Simulation summary

Within r²SCAN, the (110) surface of antiperovskite Mn3CuN [Pm-3m] (ending in half a plane of Mn over MnCuN) is found to have a moment within spheres of topmost atoms (Mn) of 3.80 μB.